First-principles data

monoclinic Li₂ZnSnO₄ [Pc]
functional: r2SCAN shifted to the HSE06 gap
refractive index at long wavelengths: 1.81
electronic permittivity: 3.29
refractive index at 589 nm: 1.86
birefringence at long wavelengths: 0.021
birefringence at 589 nm: 0.025
Abbe number: 24

trigonal RbHo(SO₄)₂ [P3̄]
functional: r2SCAN shifted to the HSE06 gap
refractive index at long wavelengths: 1.55
electronic permittivity: 2.41
refractive index at 589 nm: 1.56
birefringence at long wavelengths: 0.017
birefringence at 589 nm: 0.018
Abbe number: 74

Rb2InMoF6 [Fm-3m]
functional: r2SCAN+U shifted to the HSE06 gap
refractive index at long wavelengths: 1.69
electronic permittivity: 2.86
refractive index at 589 nm: 1.75
Abbe number: 15
onset of direct absorption at 1 per μm: 4.19 eV
computed onset above band gap: 0.02 eV

monoclinic LiFeF₄ [C2/c]
functional: r2SCAN+U shifted to the HSE06 gap
refractive index at long wavelengths: 1.45
electronic permittivity: 2.11
refractive index at 589 nm: 1.47
birefringence at long wavelengths: 0.012
birefringence at 589 nm: 0.014
Abbe number: 38

orthorhombic Cs₂CrCl₄ [Cmce]
functional: r2SCAN+U+rVV10 shifted to the HSE06 gap
refractive index at long wavelengths: 1.74
electronic permittivity: 3.03
refractive index at 589 nm: 1.81
birefringence at long wavelengths: 0.089
birefringence at 589 nm: 0.159
Abbe number: 10

monoclinic Cu₂NiSiO₅ [C2/m]
functional: r2SCAN+U shifted to the HSE06 gap
refractive index at long wavelengths: 1.90
electronic permittivity: 3.62
refractive index at 589 nm: 1.96
birefringence at long wavelengths: 0.061
birefringence at 589 nm: 0.065
Abbe number: 19

orthorhombic Cs₄V₂O₃S₄ [Pnma]
functional: r2SCAN+rVV10 shifted to the HSE06 gap
refractive index at long wavelengths: 2.06
electronic permittivity: 4.23
refractive index at 589 nm: 2.19
birefringence at long wavelengths: 0.256
birefringence at 589 nm: 0.361
Abbe number: 8.3

CsOsO4 [I41/a]
functional: r2SCAN shifted to the HSE06 gap
refractive index at long wavelengths: 1.83
electronic permittivity: 3.36
refractive index at 589 nm: 1.76
birefringence at long wavelengths: 0.081
birefringence at 589 nm: 0.082
onset of direct absorption at 1 per μm: 1.97 eV